Simulation summary

Fr₂GaF₅ in P4/mmm | r2SCAN + spin-orbit coupling | hole-band spin splitting 0.00 meV | VB spin-splitting coefficient α 0.00 eV Å | SOC-induced conduction-band spin splitting 0.00 meV | spin-splitting strength α in the conduction band 0.00 eV Å
BaCuBr₅ in C2/c | r2SCAN + spin-orbit coupling | hole-band spin splitting 0.00 meV | VB spin-splitting coefficient α 0.00 eV Å | SOC-induced conduction-band spin splitting 0.00 meV | spin-splitting strength α in the conduction band 0.00 eV Å
Rb5AuSb2 in R-3m | r2SCAN + spin-orbit coupling | hole-band spin splitting 0.00 meV | VB spin-splitting coefficient α 0.00 eV Å | SOC-induced conduction-band spin splitting 0.00 meV | spin-splitting strength α in the conduction band 0.00 eV Å
ordered AgTe₀.₅S₁.₅ in Cc | r2SCAN + spin-orbit coupling | hole-band spin splitting 12 meV | VB spin-splitting coefficient α 0.13 eV Å | SOC-induced conduction-band spin splitting 30 meV | spin-splitting strength α in the conduction band 0.30 eV Å
Li₂(UO₂)₃(P₂O₇)₂ in P1̄ | r2SCAN + spin-orbit coupling | hole-band spin splitting 0.00 meV | VB spin-splitting coefficient α 0.00 eV Å | SOC-induced conduction-band spin splitting 0.00 meV | spin-splitting strength α in the conduction band 0.00 eV Å
Ba₃PN in Pmc2₁ | r2SCAN + spin-orbit coupling | hole-band spin splitting 63 meV | SOC-induced conduction-band spin splitting 0.00 meV
K₂PbCd₂Te₄ in C2/m | r2SCAN + spin-orbit coupling | hole-band spin splitting 0.00 meV | VB spin-splitting coefficient α 0.00 eV Å | SOC-induced conduction-band spin splitting 0.00 meV | spin-splitting strength α in the conduction band 0.00 eV Å
sulfur(VI) oxide in P2₁/c | r2SCAN + spin-orbit coupling | hole-band spin splitting 0.00 meV | VB spin-splitting coefficient α 0.00 eV Å | SOC-induced conduction-band spin splitting 0.00 meV | spin-splitting strength α in the conduction band 0.00 eV Å